Computed values

PBEsol+D3(BJ) run on silver(I) cyanide (AgCN) (No. 183) (remark: doubtful: it relaxed to a cell whose proportions differ from the given one's by over 8%) finished: unit-cell volume (3 atoms) = 46.27 Å³
HSE06+D3(BJ) run on Si₃H₁₀Cl₂N₂O₄ (No. 2) (remark: doubtful: the cell isn't fully relaxed) finished: volume of the unit cell = 502.5 Å³, number of atoms in the cell = 42, volume per atom = 11.97 Å³
r²SCAN run on Th₂ZrPt₃Sn₃ (No. 8) finished: cell volume = 887.8 Å³, number of atoms in the cell = 36
LDA run on LiTiSe₂ (No. 164) finished: unit cell volume (Z = 1) = 68.08 Å³, volume per atom = 17.02 Å³
AM05 run on face-centered cubic palladium finished: volume of the unit cell = 57.90 Å³, number of atoms in the cell = 4, volume per atom = 14.48 Å³
PET-OMat-S (machine-learned potential) run on manganese selenogallate (MnGa₂Se₄) (No. 121) (remark: not the ground state) finished: unit cell volume (14 atoms) = 357.5 Å³
r²SCAN+D4 run on SbBO₃ (No. 33) finished: unit cell volume (Z = 4) = 272.6 Å³
PBEsol run on SnSi₃ (No. 8) finished: unit cell volume = 605.2 Å³, number of formula units Z = 6, volume per atom = 25.22 Å³
optB88-vdW run on HfTi3O8 (I-42m) finished: cell volume V = 249.3 Å³, number of formula units Z = 2, volume per atom = 10.39 Å³
LDA run on BaNiS3 (P63/mmc) finished: volume of the conventional unit cell = 198.3 Å³, number of atoms in the cell = 10
r²SCAN run on LuCoGa₄Al (No. 123) finished: conventional cell volume = 114.5 Å³, number of atoms in the cell = 7
r²SCAN run on AgAsO3 (C2/c) finished: unit-cell volume (Z = 8) = 572.0 Å³, volume per atom = 14.30 Å³
PET-OMat-S (machine-learned potential) run on InMnVF₆ (No. 149) finished: unit cell volume (9 atoms) = 159.2 Å³, volume per atom = 17.69 Å³
PBEsol run on Cd₅ZnS₂Te₄ (No. 8) finished: cell volume V (24 atoms) = 712.9 Å³, volume per atom = 29.70 Å³
PET-OMat-S (machine-learned potential) run on Ca₂LuS₃ (No. 164) finished: unit cell volume (Z = 1) = 130.5 Å³
SOGGA run on MoNiGe (No. 74) finished: volume of the conventional unit cell (12 atoms) = 153.2 Å³
r²SCAN+rVV10 run on CsCl-type MgSc finished: volume of the conventional unit cell = 46.26 Å³, number of atoms in the cell = 2
CHGNet 0.3.0+D3(BJ) (machine-learned potential) run on LaIBr₂ (No. 36) (remark: doubtful: it relaxed to a cell whose proportions differ from the given one's by over 8%) finished: unit cell volume (16 atoms) = 519.0 Å³
MACE-MPA-0 (machine-learned potential) run on LaBiAl2O6 (R32) finished: volume of the conventional unit cell (hexagonal axes) = 336.4 Å³, number of formula units Z = 3, volume per atom = 11.21 Å³
r²SCAN+rVV10 run on NiIn₂Sb₃ (No. 3) finished: conventional cell volume = 2053 Å³, number of atoms in the cell = 72
r²SCAN run on MgTaCoIr (No. 216) finished: volume of the conventional unit cell (Z = 4) = 235.8 Å³
PBEsol run on InAlSe₂ (No. 15) finished: conventional cell volume = 400.3 Å³, number of atoms in the cell = 16
MACE-MPA-0 (machine-learned potential) run on OsGa3 (P42/mnm) finished: unit cell volume (16 atoms) = 290.9 Å³
LDA run on carbon (C) (No. 227) finished: cell volume V = 44.14 Å³, number of atoms in the cell = 8
r²SCAN run on Sc₅Mg₂Rh₂Ag (No. 127) finished: unit-cell volume (20 atoms) = 423.4 Å³
HSE06 run on Fe₂Co₂SiGe (No. 31) finished: unit cell volume = 145.1 Å³, number of formula units Z = 2
r²SCAN+U run on Mg13Ni10O24 (P-1) finished: conventional cell volume = 439.4 Å³, number of atoms in the cell = 47
PBEsol run on SiGe (C2/c) finished: unit cell volume = 308.6 Å³, number of formula units Z = 8
r²SCAN run on Ir4Sb5Te3 (R3) finished: unit cell volume (hexagonal axes) = 803.9 Å³, number of atoms in the cell = 36
r²SCAN run on CSi₃ (No. 156) finished: cell volume V (8 atoms) = 118.0 Å³
PBEsol run on Ti₂SiC (No. 123) finished: conventional cell volume = 51.75 Å³, number of atoms in the cell = 4
SevenNet-0 (machine-learned potential) run on Pt₂Ge₃ (No. 164) finished: unit cell volume = 89.49 Å³, number of atoms in the cell = 5